Computed values

Formula	Symmetry	System	Method	Harmonic heat capacity at 298 K by a learned potential [J/(mol K)]	expt.
LaCoO3	P-1	-	PET-OMat, harmonic, at constant volume, on a structure that the potential relaxed and DFT didn't	106.0	LaCoO3 (R-3c): heat capacity = 106 J/(mol K) (298 K)
BF4Li	Imma	-	a learned potential, harmonic, at constant volume, on a structure that the potential relaxed and DFT didn't	102.0	-
Na2Se4TiZn	I-42m	element: Na	a learned potential, harmonic, at constant volume, on a structure that the potential relaxed and DFT didn't	189.6	-
GeIr2Se3	P21	element: Ge	a learned potential, harmonic, at constant volume, on a structure that the potential relaxed and DFT didn't	138.0	-